formula  space group  method  result
Ge2 Si3 Sn1  P3m1  r²SCAN  volume of the conventional unit cell (Z = 1) 139.2 Å³
Ag3 Au1 Ca2 Mg2 Zn2  C2  BEEF-vdW  volume of the conventional unit cell 453.5 Å³; number of formula units Z 2; volume per atom 22.67 Å³